DFT results

compound  space group  theory  calculated hydrostatic deformation potential of the lowest direct gap (dE/d ln V) [eV]  B [GPa]
monoclinic Ag3Sc(PO4)2  C2/m, no. 12  r²SCAN  -2.96  83.0
In3Sb5O12  I-43m  r²SCAN  -6.75  80.6